Calculated properties

PET-MAD-S 1.6+D3(BJ) (machine-learned potential) run on GeSc2Se2Te2 in Imm2 finished: volume of the conventional unit cell = 366.3 Å³, number of atoms in the cell = 14
r2SCAN run on Pb2SnSiAs4 in I-4 finished: volume of the conventional unit cell = 443.3 Å³, number of formula units Z = 2
r2SCANh run on InAl2NP2 in Imm2 finished: cell volume V = 218.2 Å³, number of formula units Z = 2
r2SCAN+rVV10 run on Y3Ru2Ge3 in Cmcm finished: conventional cell volume = 636.2 Å³, number of formula units Z = 4
PBEsol run on CuCd4As3 in P-6m2 finished: volume of the conventional unit cell (Z = 1) = 170.8 Å³
PET-OMat-S (machine-learned potential) run on CsCl-type TiCu finished: volume of the unit cell (2 atoms) = 29.10 Å³
PBE run on cubic CaZrO3 in Pm-3m finished: unit cell volume (5 atoms) = 70.86 Å³, volume per atom = 14.17 Å³
r2SCAN run on TaPd6Au in P4/mmm finished: volume of the conventional unit cell (Z = 1) = 123.2 Å³
HSE06 run on Li2AlBSe4 in C2 finished: unit cell volume (16 atoms) = 326.7 Å³
PET-OMat-S (machine-learned potential) run on cubic CaSiO3 perovskite finished: unit-cell volume = 46.94 Å³, number of formula units Z = 1, volume per atom = 9.388 Å³
r2SCAN run on rock-salt LaS in Fm-3m finished: cell volume V = 204.2 Å³, number of formula units Z = 4
SevenNet-0 (machine-learned potential) run on MnFe2Ni3 in P4/nmm finished: volume of the conventional unit cell (Z = 2) = 137.2 Å³
r2SCAN run on Sr3Ga2Si2 in Immm finished: volume of the unit cell (Z = 2) = 377.3 Å³
HSE06 run on Pb4CGe3 in P-4m2 finished: unit-cell volume (Z = 1) = 224.8 Å³, volume per atom = 28.10 Å³
r2SCAN run on FeCo2Sn in P4/mmm finished: cell volume = 53.32 Å³, number of formula units Z = 1
r2SCAN run on Y3ZrRh4 in P4/mmm finished: unit-cell volume (Z = 1) = 155.4 Å³